Computed values

With HISS, we obtain for monoclinic CSi3 (space group Cm) a unit cell volume (Z = 4) of 229.1 Å³.
With r2SCAN+U, we obtain for Ni2InSbO6 (space group R3) a unit cell volume (hexagonal axes, Z = 3) of 333.0 Å³ and a volume per atom of 11.10 Å³.